crystal	space group	functional	unit cell volume [Å³]	number of atoms in the cell
Co₄PdPt	Cm, No. 8	MACE-MPA-0 (machine-learned potential)	153.1	12